Computed values

compound & space group & functional & bulk modulus [GPa] \\
\hline
Cd$_6$S$_4$SeTe & P3m1 & Stillinger-Weber (force field) & 57 \\